cubic CoCuPd6 (Fm-3m) / r²SCAN / energy above the convex hull 30 meV/atom / cohesive energy per atom 4.17 eV per atom / density of states at the Fermi level 1.13 per eV per atom / bare electronic specific heat coefficient γ 21.36 mJ/(mol K²) / theoretical density 11.12 g/cm3
ScHfAg2Sn2 (P3m1) / r²SCAN / energy above the convex hull 78 meV/atom / cohesive energy per atom 4.08 eV per atom / density of states at the Fermi level 0.38 per eV per atom / bare electronic specific heat coefficient γ 5.34 mJ/(mol K²) / theoretical density 8.96 g/cm3 / ΔH_f (incl. SOC) -0.302 eV per atom
La2Pd5Sb3 (Cmc21) / r²SCAN / energy above the convex hull 53 meV/atom / cohesive energy per atom 4.49 eV per atom / density of states at the Fermi level 0.40 per eV per atom / bare electronic specific heat coefficient γ 9.5 mJ/(mol K²) / theoretical density 8.99 g/cm3 / ΔH_f (incl. SOC) -0.886 eV per atom
Pd3AgAu (C2/m) / r²SCAN / energy above the convex hull 14 meV/atom / cohesive energy per atom 3.79 eV per atom / density of states at the Fermi level 0.91 per eV per atom / bare electronic specific heat coefficient γ 10.75 mJ/(mol K²) / theoretical density 13.07 g/cm3 / ΔH_f (incl. SOC) -0.074 eV per atom
gamma-brass Ag9In4 / r²SCAN / energy above the convex hull 0.0 meV/atom / cohesive energy per atom 2.78 eV per atom / density of states at the Fermi level 0.16 per eV per atom / bare electronic specific heat coefficient γ 4.8 mJ/(mol K²) / theoretical density 9.71 g/cm3; vs measured: density = 9.9 g/cm³ (Al4Cu9 type)
monoclinic CoO6Sr3Zn (C2/c) / r2SCAN+U / S_vib(50 K) 14 J/(mol K) / S_vib(100 K) 62 J/(mol K) / S_vib(200 K) 162 J/(mol K) / S_vib(298 K) 244 J/(mol K) / S_vib(600 K) 417 J/(mol K) / S_vib(1000 K) 552 J/(mol K)
monoclinic CuSb2Ti8 (C2/m) / r²SCAN / energy above the convex hull 66 meV/atom / cohesive energy per atom 4.51 eV per atom / density of states at the Fermi level 0.77 per eV per atom / bare electronic specific heat coefficient γ 19.9 mJ/(mol K²) / theoretical density 6.05 g/cm3 / ΔH_f (incl. SOC) -0.287 eV per atom
cubic Fe4HfZn (F-43m) / PBEsol+DMFT / Sommerfeld coefficient γ 79.44 mJ/(mol K²)